## Hf$_4$FeSi (P4/mcc), (101) face, film thickness 4.1 Å
r²SCAN+rVV10 results
density of states within about 0.2 eV of the Fermi level: 0.959 states/eV per atom

## V$_9$Cu (Cmmm), (010) face, film thickness 7.9 Å
DFT-PBEsol results
density of states within about 0.2 eV of the Fermi level: 1.347 states/eV per atom

## ZrMo$_2$SiC$_4$ (P3m1), (11-20) in-plane biaxial strain of +0.5%
TM results
density of states within about 0.2 eV of the Fermi level: 0.340 states/eV per atom

## Ir$_4$Au$_5$Ni (P4/mmm), lattice parameters set to Ir$_4$Rh$_5$Ni values
BEEF-vdW results
density of states within about 0.2 eV of the Fermi level: 1.275 states/eV per atom